First-principles data

Al0.625Ga0.375As0.9375Sb0.0625/Ge on Ge(110) was studied in HSE06 + spin-orbit coupling (remark: this method failed a lab check: barrier for electrons), where its conduction band step from Al0.625Ga0.375As0.9375Sb0.0625 to Ge equals -0.182 eV.

Within HSE06 + spin-orbit coupling, the interface of In0.9375Ga0.0625As0.5P0.5 with In0.9375Al0.0625As0.1875P0.8125 grown on InP(001) is found to have a conduction band step from In0.9375Ga0.0625As0.5P0.5 to In0.9375Al0.0625As0.1875P0.8125 of 0.225 eV, a valence band step from In0.9375Al0.0625As0.1875P0.8125 to In0.9375Ga0.0625As0.5P0.5 of 0.226 eV, a computed bandgap of In0.9375Ga0.0625As0.5P0.5 of 0.854 eV and a computed bandgap of In0.9375Al0.0625As0.1875P0.8125 of 1.306 eV.